Calculated properties

## AlIn2GaS2Se4 (P1)
hybrid DFT (HSE06) results
remark: doubtful: it includes the strain energy of another functional's geometry
InGaSSe2–AlInSSe2 mixing energy (Cc endmembers as reference): 0.370 meV per atom